Simulation summary

ensemble Monte Carlo (on r²SCAN's valleys corrected by HSE06) predicts that Ga$_4$SnO$_8$ [C2/m] has a mean velocity of electrons over their first 50 nm at 20 kV/cm of 0.41 10⁷ cm/s and a drift velocity of electrons at 20 kV/cm of 0.462 10⁷ cm/s.